{"formula": "KCdScTe3", "sg": "Cmcm, #63", "xc": "DFT-HSE06", "remark": "with a line 75% as strong at 75 cm⁻¹", "wavenumber of the most intense Raman band calculated with HSE06 [1/cm]": 134}